## monoclinic K2CaCd2O4 (No. 12)
r²SCAN results
energy above hull: 22 meV/atom
cohesive energy: 3.62 eV/atom
density: 4.27 g/cm³

## triclinic Bi2CrPaO6 (No. 1)
r2SCAN+U results
energy above hull: 290 meV/atom
density: 7.87 g/cm³
formation energy with spin-orbit coupling: -2.134 eV/atom

## cubic CsAg3Ca4Br12 (No. 204)
r2SCAN+rVV10 results
energy above hull: 34 meV/atom
cohesive energy: 3.54 eV/atom
density: 4.27 g/cm³

## monoclinic C9H10N2OS (No. 4)
r2SCAN+rVV10 results
energy above hull: 304 meV/atom
cohesive energy: 4.72 eV/atom
density: 1.43 g/cm³